compound  symmetry  functional  atomic volume [Å3/atom]
Ag₆YO₈Cl  #225  DFT-r2SCAN  15